| Formula | Space group | Theory | Result |
|---|---|---|---|
| scandium monotelluride (ScTe) | Fm-3m, No. 225 | r2SCAN meta-GGA | unit-cell volume 204.1 Å³; number of formula units Z 4 |
| BaFe2Al9 | P6/mmm | DFT (PBE) | cell volume (12 atoms) 218.4 Å³ |